DFT results

formula	space group	functional	ν of the strongest IR band [1/cm]	integrated intensity of the strongest infrared absorption band [km/mol]	total infrared absorption intensity [km/mol]	max. polar LO freq. [1/cm]	experimental value
orthorhombic KFe2Se3	Cmcm	r2SCAN and HSE06	246	338	663	314	-
monoclinic CoC6O2N6H8	C2/m	r2SCAN+rVV10 and HSE06	3308	4407	11709	3367	-
monoclinic Ga2S3	-	r²SCAN	308	395	1609	429	Ga2S3 (γ, F-43m): zone-centre LO phonon = 10.8 THz (298 K, infrared reflectivity)
Rb2CoCl4	Pnma	r2SCAN+U+rVV10 and HSE06	321	126	638	347	-
hexagonal CaY4Si3O13	P6_3	r²SCAN	948	4423	16085	1031	-
monoclinic Ba3Co2RuO9	Cm	r2SCAN+U and HSE06	488	2539	12934	742	-
Ca6FeN5	P63/mcm	r2SCAN and HSE06	690	2814	10349	748	-
cubic ZnMnCr4Se8	F-43m	r2SCAN and HSE06	263	1736	2192	292	-
tetragonal FeCrTeO6	P4_2nm	r2SCAN+U and HSE06	478	2505	8139	792	-
X2-Er2SiO5	C2/c	r²SCAN	977	870	6029	1058	-
tetragonal Ba2Ca2BiSbS	I4mm	r2SCAN+rVV10 and r2SCAN	386	758	2400	398	-
monoclinic Cs3BS3	P2_1/c	r2SCAN+rVV10 and r2SCAN	798	618	2051	824	-
hexagonal NdTa7O19	P-6c2	r²SCAN	271	6275	46327	990	-
Dion–Jacobson perovskite RbSr2Nb3O10	-	r²SCAN	180	7155	23690	939	-
Ba2ScAlS5	Cmc21	r2SCAN+rVV10 and r2SCAN	230	698	4224	509	-
trigonal BaSiTeO6	P312	r²SCAN	559	2987	6083	815	-